Compound & Space group & System & Functional & Result \\
\hline
thallium calcium chloride & Cmcm, no. 63 & - & r2SCAN+rVV10 & m_h* (∥ c) 1.6 m_0; hole effective mass along the a axis 2.3 m_0; effective mass of holes in the b direction 2.4 m_0 \\
Ga3 Mg1 Sr1 & Cmcm, no. 63 & - & r²SCAN & Sr 4d partial density of states at the Fermi level per eV per Sr atom 0.37; Ga 4s partial density of states at the Fermi level per eV per Ga atom 0.018; Ga 4p partial density of states at the Fermi level per eV per Ga atom 0.40 \\
Al1 B2 N2 P1 & I-4m2, no. 119 & +3% uniaxial strain along [001] & PET-OMAD-S (machine-learned potential) & E(ε) − E(0) 8.200 meV per atom; axial stress under uniaxial loading (tensile positive) 9.281 GPa \\
Al1 Sn1 Ti4 & P-6m2, no. 187 & - & vdW-DF3-opt1 & ΔH_f -0.3 eV per atom \\
As2 Ba2 O1 Sr2 & I4/mmm, no. 139 & - & r2SCAN+rVV10 & main component V_zz of the EFG tensor at Ba -3.45 ×10²¹ V/m²; asymmetry parameter of the electric field gradient at Ba 0.00; modulus of the barium nuclear quadrupole coupling e²Qq/h 19.7 MHz; highest pure quadrupole resonance frequency of barium 9.85 MHz; main component V_zz of the EFG tensor at Sr -12.1 ×10²¹ V/m²; asymmetry parameter of the electric field gradient at Sr 0.00 \\
Er1 K1 Te2 & R-3m, no. 166 & - & r2SCAN+rVV10 & K RMS displacement per axis at 0 K 0.063 angstrom; Er RMS displacement per axis at 0 K 0.037 angstrom; Te RMS displacement per axis at 0 K 0.040 angstrom \\
Na2 Rb2 Te4 Zr1 & C222, no. 21 & - & r2SCAN+rVV10 & electron effective mass for density of states calculations 2.1 m_0; N_C (300 K) 7.7e+19 cm⁻³; ΔE to next CB 0.06 eV; hole effective mass 0.95 m_0; density-of-states mass m_d* for holes 0.95 m_0; VB effective density of states at room temperature 2.3e+19 cm⁻³ \\
Ba2Zn4Mn2As2Te5 & P-3m1 & - & r2SCAN+rVV10 & bulk modulus B 45 GPa \\